Calculated properties

| Formula | Space group | Case | Method | Remark | Result |
|---|---|---|---|---|---|
| Mg3Zr2Ga3 | Pmmm | - | DFT (LDA) | - | DOS near E$_{F}$ (about ±0.4 eV) 0.358 states/eV per atom |
| NbPt$_{3}$S$_{4}$Se$_{4}$ | P$\bar{6}$m2, #187 | - | v2-sregTM | - | DOS near E$_{F}$ (about ±0.4 eV) 0.599 states/eV per atom |
| Ba8Cu3Pd3Zn2 | P1 | - | DFT-r2SCAN | - | DOS near E$_{F}$ (about ±0.4 eV) 0.670 states/eV per atom |
| Fe5Sb4 | Imm2 | - | DFT-PBEsol | - | DOS near E$_{F}$ (about ±0.4 eV) 0.843 states/eV per atom; degree of spin polarisation around E$_{F}$ -32.79 %; maximum local spin moment 2.090 Bohr magnetons |
| LaSbS | Pmmn, #59 | in the unit cell of LaAsS | DFT (LDA) | doubtful | DOS near E$_{F}$ (about ±0.4 eV) 0.106 states/eV per atom |
| Sn$_{2}$SiGe$_{2}$ | Imm2, #44 | - | optB88-vdW | - | DOS near E$_{F}$ (about ±0.4 eV) 0.107 states/eV per atom; E$_{mix}$ (ref. Sn$_{2}$Si$_{3}$ and Sn$_{2}$Ge$_{3}$, both Imm2) 11.89 meV per atom |
| CrAg$_{3}$Se$_{4}$ | P$\bar{4}$3m, #215 | Cd substituting for Ag, x_Cd = 8.33% | DFT-PBEsol | - | DOS near E$_{F}$ (about ±0.4 eV) 0.406 states/eV per atom; degree of spin polarisation around E$_{F}$ 60.32 %; net spin magnetization integrated over the cell 5.09 Bohr magnetons; maximum local spin moment 1.776 Bohr magnetons |
| La$_{2}$Rh$_{2}$In$_{3}$ | C2/m, #12 | - | optB88-vdW | - | DOS near E$_{F}$ (about ±0.4 eV) 0.681 states/eV per atom |
| CrAg$_{5}$ | Cmmm, #65 | - | AM05 | - | DOS near E$_{F}$ (about ±0.4 eV) 0.341 states/eV per atom; maximum local spin moment 3.829 Bohr magnetons |
| HfSnSe$_{2}$Te$_{2}$ | P3m1, #156 | - | DFT (LDA) | - | DOS near E$_{F}$ (about ±0.4 eV) 0.291 states/eV per atom |
| La$_{2}$PtGe$_{3}$ | Pmm2, #25 | Lu substituting for La (next to 10 Ge and 2 Pt), on 1 of 8 sublattice sites | DFT-r2SCAN | - | DOS near E$_{F}$ (about ±0.4 eV) 0.405 states/eV per atom |
| Mn$_{4}$SnSe$_{8}$ | R$\bar{3}$m, #166 | non-spin-polarized | rMS-RPBEl | - | DOS near E$_{F}$ (about ±0.4 eV) 1.469 states/eV per atom |